DFT results

Task: estimate the DFT-r2SCAN result for Lu6P3As2Bi (C2/m, no. 12).
Answer: mean distance from the Lu site to its 6 nearest neighbours 2.849 Å